TiMo3C2P2 in P3m1; r2SCAN; unit cell volume: 100.7 Å³; number of formula units Z: 1; volume per atom: 12.59 Å³
T′-La2CuO4 in I4/mmm; PBE; volume of the conventional unit cell (14 atoms): 204.7 Å³